Simulation summary

r2SCAN+U gives K2CoP4O12 in #9 an electron effective mass along the c axis of 31 m_0.

r2SCAN predicts that Li3Al2 in #166 has a SC transition temperature (mu star = 0.10) of 0.00 K and a SC transition temperature (mu star = 0.16) of 0.00 K.